First-principles data

We ran r²SCAN+rVV10 on NdBi3 (I4/mmm) and found that its unit cell volume is 243.0 Å³, its number of formula units Z is 2 and its volume per atom is 30.38 Å³.
We ran PET-MAD-S 1.6 (machine-learned potential) on Mg5CaAs4 (P-3m1) and found that its unit cell volume (10 atoms) is 222.2 Å³ and its volume per atom is 22.22 Å³.
When RhRuZr2 (Amm2) is calculated with r²SCAN+rVV10, the unit cell volume is 282.4 Å³ and the number of formula units Z is 4.
When ordered Hf0.5Zr0.5SiO4 (P-42m) is calculated with r²SCAN, the unit cell volume is 122.4 Å³ and the number of atoms in the cell is 12.
When In3Ni2 (P-3m1) is calculated with DFT-LDA, the unit cell volume (5 atoms) is 84.35 Å³.
We ran HSE on ThRhP (F-43m) and found that its unit cell volume is 258.5 Å³ and its number of atoms in the cell is 12.
We ran r²SCAN+rVV10 on Ga2Te2S (Imm2) and found that its unit cell volume (10 atoms) is 283.1 Å³.
When Ti2NO (R-3m) is calculated with GGA-PBEsol, the unit cell volume (hexagonal axes, 12 atoms) is 114.0 Å³.
We ran r²SCAN+rVV10 on pyrochlore TaNaO3 and found that its unit cell volume is 1118 Å³ and its number of formula units Z is 16.
When CuKO (I4/mmm) is calculated with MACE-MPA-0 (machine-learned potential), the unit cell volume (Z = 8) is 494.8 Å³.
We ran PBE+U on Li2MnCrO4 (C2/c) and found that its unit cell volume is 297.6 Å³, its number of formula units Z is 4 and its volume per atom is 9.300 Å³.
When Ga3CdZn2V (C2/m) is calculated with GAM, the unit cell volume is 246.1 Å³ and the number of atoms in the cell is 14.
We ran r²SCAN on Na2HfF6 (C2/c) and found that its unit cell volume is 432.0 Å³ and its number of atoms in the cell is 36.
We ran r²SCAN on AlAg2BaF8 (P-1) and found that its unit cell volume (Z = 1) is 161.2 Å³ and its volume per atom is 13.43 Å³.
When In2B5P7 (R3m) is calculated with GGA-PBE, the unit cell volume (hexagonal axes) is 650.7 Å³ and the number of formula units Z is 3.
When CrSc3K3Te8 (R-3m) is calculated with r²SCAN+rVV10, the unit cell volume (hexagonal axes) is 1474 Å³ and the number of atoms in the cell is 45.